Calculated properties

compound  symmetry  method  result
SnPb3Se4  C2/m  LDA  volume of the conventional unit cell 895.3 Å³; number of atoms in the cell 32; volume per atom 27.98 Å³
SrCa2Ga  P4mm  optPBE-vdW  volume of the conventional unit cell 142.0 Å³; number of atoms in the cell 4